| compound | space group | functional | remark | result |
|---|---|---|---|---|
| Sr$_{7}$PbCu$_{24}$O$_{32}$ | Pmmm | r²SCAN+U | - | unit cell volume (64 atoms) 854.4 Å³ |
| Sn$_{3}$Ge$_{4}$Si$_{3}$ | Cm | r2SCAN | - | conventional cell volume (20 atoms) 508.0 Å³ |
| Li2MgBi | F-43m | r2SCAN | - | unit cell volume (16 atoms) 355.5 Å³ |
| In3AsSe3 | Cm | HSEsol | - | unit cell volume (14 atoms) 405.4 Å³ |
| Ag$_{2}$GaAlO$_{4}$ | Pmma | BLYP+D3 | - | volume of the unit cell (16 atoms) 192.0 Å³ |
| TiNiAl6 | C2 | HSEsol | - | unit cell volume 701.1 Å³; number of atoms in the cell 48; volume per atom 14.61 Å³ |
| V2Ru | P-3m1 | r²SCAN+D3(BJ)-ATM+SOC | - | unit-cell volume (6 atoms) 78.61 Å³ |
| InGaSb$_{2}$ | P$\bar{4}$m2 | r2SCAN | - | cell volume 255.5 Å³; number of formula units Z 2 |
| Lu2PbBr2 | R-3m | r²SCAN+rVV10 | - | unit-cell volume (hexagonal axes, 15 atoms) 446.0 Å³ |
| Co$_{2}$HfGe$_{2}$ | Fmmm | N12 | - | unit cell volume (20 atoms) 277.4 Å³; volume per atom 13.87 Å³ |
| W$_{2}$MoGe$_{2}$Si$_{4}$ | C2/m | PBEsol | - | cell volume V (18 atoms) 249.9 Å³ |
| Al$_{2}$SiO$_{5}$ | Cmcm | rigid-ion Morse (force field) | doubtful: it relaxed to a cell whose proportions differ from the given one's by over 8% | volume of the unit cell 302.1 Å³; number of formula units Z 4 |
| LaInSb$_{2}$Te$_{6}$ | Imm2 | SG4 | - | conventional cell volume (Z = 2) 632.8 Å³; volume per atom 31.64 Å³ |
| Sc$_{4}$SnC$_{2}$Se | P$\bar{6}$m2 | PBEsol | - | unit-cell volume 135.1 Å³; number of atoms in the cell 8 |
| B1 hafnium nitride | - | RPBE | - | volume of the unit cell (8 atoms) 94.83 Å³ |
| Bi4SSeTe4 | Cm | optB88-vdW | - | unit-cell volume (20 atoms) 675.0 Å³ |
| Co$_{7}$Pt | Fmm2 | r2SCAN | - | volume of the conventional unit cell 363.8 Å³; number of formula units Z 4 |
| cubic cadmium selenide | F$\bar{4}$3m | LDA | - | cell volume V 217.1 Å³; number of formula units Z 4; volume per atom 27.14 Å³ |
| Na2Ti2As2O | I4/mmm | HSE06 | - | unit-cell volume 251.3 Å³; number of atoms in the cell 14 |
| rock-salt TaC | Fm-3m | PBEsol | - | unit cell volume 87.46 Å³; number of atoms in the cell 8 |
| Ta$_{4}$VW$_{2}$Sn$_{2}$ | I4/mmm | r2SCAN | - | unit cell volume 324.5 Å³; number of atoms in the cell 18 |
| Rb$_{2}$CaCl$_{2}$I$_{2}$ | I4/mmm | r2SCAN | - | conventional cell volume 537.7 Å³; number of atoms in the cell 14 |
| antifluorite beryllium carbide | - | rev-vdW-DF2 | - | unit cell volume 80.64 Å³; number of formula units Z 4; volume per atom 6.720 Å³ |
| BaGaSb | P3m1 | HSE06 | - | cell volume V (Z = 1) 97.02 Å³; volume per atom 32.34 Å³ |